Computed values

cubic Be₃Mn₄Si₃O₁₂S (P4̄3n) by r2SCAN+U -> mean on site force constant (Be) 257 N/m, mean on site force constant (Mn) 152 N/m, mean on site force constant (Si) 755 N/m, mean on site force constant (O) 328 N/m, mean on site force constant (S) 121 N/m